Simulation summary

r2SCAN gives Sr2PtCu in Amm2 an E_above_hull of 10 meV per atom, a crystal binding energy relative to isolated atoms of 3.82 eV per atom, a N(EF) of 0.41 per eV per atom, a bare electronic specific heat coefficient γ of 3.88 mJ/(mol K²), a calculated density of 6.65 g cm⁻³ and a heat of formation with spin-orbit effects included of -0.502 eV per atom.

PBEsol+DMFT predicts that SrCo5P2 in Immm has an electronic specific heat coefficient of 28.880 mJ/(mol K²).

r2SCAN predicts that niobium dioxide (NbO2) in C2/m has a CV at 50 K of 6.0 J/(mol K), a CV at 100 K of 21.3 J/(mol K), a CV at 200 K of 45.0 J/(mol K), a CV at 298 K of 57.0 J/(mol K), a CV at 600 K of 69.3 J/(mol K) and a CV at 1000 K of 72.6 J/(mol K). Experimentally, NbO2 (I41/a) has a heat capacity of 57.45 J/(mol K) (single crystal, 298 K).

PET-OMAD-S (machine-learned potential) gives CdCN2 in C2/m an orientation-averaged linear thermal expansion coefficient αL(300 K) of 9.564 ×10⁻⁶ K⁻¹, a thermodynamic Grüneisen parameter γth at room temperature of 1.093, a molar heat capacity at constant pressure and 300 K of 71.32 J/(mol K) and an entropy S at T = 298.15 K of 86.80 J/(mol K).

PBEsol+DMFT predicts that CoAl2 in P-62m has an electronic specific heat coefficient of 2.877 mJ/(mol K²).

r2SCAN predicts that Sr6NiGa in Amm2 has an E_above_hull of 84 meV per atom, a crystal binding energy relative to isolated atoms of 2.35 eV per atom, a N(EF) of 0.79 per eV per atom, a bare electronic specific heat coefficient γ of 14.96 mJ/(mol K²) and a calculated density of 3.16 g cm⁻³.

r2SCAN gives Pt5TlAs in P4/mmm an E_above_hull of 35 meV per atom, a crystal binding energy relative to isolated atoms of 4.94 eV per atom, a N(EF) of 0.17 per eV per atom, a bare electronic specific heat coefficient γ of 2.73 mJ/(mol K²), a calculated density of 17.77 g cm⁻³ and a heat of formation with spin-orbit effects included of -0.129 eV per atom.

r2SCAN predicts that Zr6Rh16Si7 in Fm-3m has an E_above_hull of 11 meV per atom, a crystal binding energy relative to isolated atoms of 6.31 eV per atom, a N(EF) of 0.50 per eV per atom, a bare electronic specific heat coefficient γ of 34.5 mJ/(mol K²) and a calculated density of 9.26 g cm⁻³.

r2SCAN predicts that YIrAs in P-62m has an E_above_hull of 120 meV per atom, a crystal binding energy relative to isolated atoms of 5.80 eV per atom, a N(EF) of 0.38 per eV per atom, a bare electronic specific heat coefficient γ of 2.67 mJ/(mol K²), a calculated density of 10.8 g cm⁻³ and a heat of formation with spin-orbit effects included of -1.076 eV per atom.

PBEsol+DMFT gives CuS in F-43m an electronic specific heat coefficient of 3.870 mJ/(mol K²).

r²SCAN+rVV10 predicts that BiPdTe in Pmn2_1 has an E_above_hull of 19 meV per atom, a crystal binding energy relative to isolated atoms of 3.51 eV per atom, a N(EF) of 0.52 per eV per atom, a bare electronic specific heat coefficient γ of 3.69 mJ/(mol K²), a calculated density of 9.46 g cm⁻³ and a heat of formation with spin-orbit effects included of -0.312 eV per atom. In the lab, BiPdTe (michenerite, P213) shows a density of 10 g/cm³.

r2SCAN gives CuMg30AlO32 in P4/mmm a lattice vibrational entropy at 50 K of 13 J/(mol K), a lattice vibrational entropy at 100 K of 102 J/(mol K), a lattice vibrational entropy at 200 K of 480 J/(mol K), a lattice vibrational entropy at 298 K of 890 J/(mol K), a lattice vibrational entropy at 600 K of 1837 J/(mol K) and a lattice vibrational entropy at 1000 K of 2611 J/(mol K).